formula; symmetry; method; result
HgBiSb; I4mm; r²SCAN+rVV10; "distance to the convex hull 101 meV atom⁻¹; atomization energy per atom 1.94 eV per atom; N(EF) 0.36 per eV per atom; bare linear specific-heat coefficient γb 2.55 mJ/(mol K²); ρ_calc 9.72 g/cm3; formation energy per atom including spin-orbit coupling 0.107 eV per atom"
SrMgAg2Ge; Imm2; r2SCAN meta-GGA; "distance to the convex hull 78 meV atom⁻¹; atomization energy per atom 2.94 eV per atom; N(EF) 0.43 per eV per atom; bare linear specific-heat coefficient γb 5.10 mJ/(mol K²); ρ_calc 5.75 g/cm3"
LaAu3Si2; C2/m; r2SCAN meta-GGA; "distance to the convex hull 39 meV atom⁻¹; atomization energy per atom 4.48 eV per atom; N(EF) 0.32 per eV per atom; bare linear specific-heat coefficient γb 4.62 mJ/(mol K²); ρ_calc 11.02 g/cm3; formation energy per atom including spin-orbit coupling -0.577 eV per atom"
BaCaPd4; F-43m; r2SCAN meta-GGA; "distance to the convex hull 47 meV atom⁻¹; atomization energy per atom 4.06 eV per atom; N(EF) 0.31 per eV per atom; bare linear specific-heat coefficient γb 4.44 mJ/(mol K²); ρ_calc 8.26 g/cm3"
La2CoPtN; P4/mmm; r2SCAN meta-GGA; "distance to the convex hull 135 meV atom⁻¹; atomization energy per atom 5.60 eV per atom; N(EF) 0.33 per eV per atom; bare linear specific-heat coefficient γb 3.90 mJ/(mol K²); ρ_calc 9.18 g/cm3; formation energy per atom including spin-orbit coupling -0.968 eV per atom"
Zr3Ru2Cu; P4/mmm; r2SCAN meta-GGA; "distance to the convex hull 26 meV atom⁻¹; atomization energy per atom 6.10 eV per atom; N(EF) 0.55 per eV per atom; bare linear specific-heat coefficient γb 7.80 mJ/(mol K²); ρ_calc 8.62 g/cm3"
Y6TeSe2S3; C2/m; r2SCAN meta-GGA; "distance to the convex hull 26 meV atom⁻¹; atomization energy per atom 5.47 eV per atom; N(EF) 0.32 per eV per atom; bare linear specific-heat coefficient γb 8.9 mJ/(mol K²); ρ_calc 5.40 g/cm3; formation energy per atom including spin-orbit coupling -2.055 eV per atom"
SrLa2Mn2O7; I4/mmm; r²SCAN+U; "distance to the convex hull 5 meV atom⁻¹; N(EF) 0.08 per eV per atom; bare linear specific-heat coefficient γb 2.3 mJ/(mol K²); ρ_calc 6.24 g/cm3"
IrTeSe4; C2/m; r²SCAN+rVV10; "distance to the convex hull 56 meV atom⁻¹; atomization energy per atom 3.66 eV per atom; N(EF) 0.36 per eV per atom; bare linear specific-heat coefficient γb 5.04 mJ/(mol K²); ρ_calc 7.65 g/cm3; formation energy per atom including spin-orbit coupling -0.170 eV per atom"
Ta2RuSi2; P4/mbm; r2SCAN meta-GGA; "distance to the convex hull 72 meV atom⁻¹; atomization energy per atom 6.91 eV per atom; N(EF) 0.15 per eV per atom; bare linear specific-heat coefficient γb 1.75 mJ/(mol K²); ρ_calc 11.54 g/cm3; formation energy per atom including spin-orbit coupling -0.604 eV per atom"
CrRuSb6; C2/m; r²SCAN+rVV10; "distance to the convex hull 55 meV atom⁻¹; atomization energy per atom 3.49 eV per atom; N(EF) 0.53 per eV per atom; bare linear specific-heat coefficient γb 9.92 mJ/(mol K²); ρ_calc 7.07 g/cm3; formation energy per atom including spin-orbit coupling -0.092 eV per atom"
Zr3TaFe8; R3m; r2SCAN meta-GGA; "distance to the convex hull 16 meV atom⁻¹; atomization energy per atom 5.35 eV per atom; N(EF) 0.62 per eV per atom; bare linear specific-heat coefficient γb 17.4 mJ/(mol K²); ρ_calc 8.59 g/cm3; formation energy per atom including spin-orbit coupling -0.156 eV per atom"